crystal	space group	functional	result
AgZn2InSe3S	P1	r2SCAN+rVV10	total magnetic moment per formula unit 0.00 μB
RbBaCrS4	P21/m	r2SCAN+rVV10	net moment 1.00 μB/formula unit
RbCd2P3	Imm2	r²SCAN	net moment per formula unit 0.00 μB
C₄Cl₆N₂	C2/m	r2SCAN+D4	net moment per formula unit 0.00 μB